Computed values

PbPdF₆ (R-3) | DFT-PBEsol (remark: doubtful: two programs disagree under PBEsol) | volume of the unit cell (hexagonal axes, Z = 3): 389.7 Å³ | volume per atom: 16.24 Å³
CaLi5 (P6/mmm) | DFT-PBEsol | unit-cell volume (Z = 1): 146.2 Å³
NbTa₂Ti₃Ge₄ (Amm2) | DFT-PBEsol | volume of the unit cell (20 atoms): 317.5 Å³
bismuth disulfide (BiS₂) (C2/m) | SevenNet-0 (machine-learned potential) | unit cell volume: 596.2 Å³ | number of atoms in the cell: 24